Q: What does r2SCAN give for AuSc₆O₁₂ in R3̄, No. 148?
A: The net magnetization is 0.05 μ_B/atom.

Q: What does r2SCAN give for La₁₁Cr₄ThN₂₀ in P422, No. 89?
A: The net magnetization is 0.00 μ_B/atom.

Task: estimate the r2SCAN result for Hf₂TeBr₂ in P6₃/mmc, No. 194.
Answer: net magnetization 0.00 μ_B/atom

Task: estimate the r2SCAN+rVV10 result for Cs2PaI5F in I4mm.
Answer: net magnetization 0.00 μ_B/atom